First-principles data

Compound	Space group	Method	Result
tetragonal CuSc₂Si	I4₁md, tetragonal	r²SCAN+rVV10	unit cell volume (16 atoms) 290.6 Å³
trigonal AlGa₅N₃As₃	P3m1, trigonal	PET-MAD-S 1.6 (machine-learned potential)	volume of the conventional unit cell (12 atoms) 197.8 Å³